First-principles data

Crystal; Space group; Method; Calculated fundamental band gap from G₀W₀ [eV]
lead zirconium oxide PbZrO4; #88; G0W0@r2SCAN; 3.06
SnMoO4F2; #2; G0W0@r2SCAN; 5.32